Calculated properties

r2SCAN gives C8H8Br4 (P21/c) a r2SCAN-calculated gap in the absence of spin-orbit effects of 3.48 eV.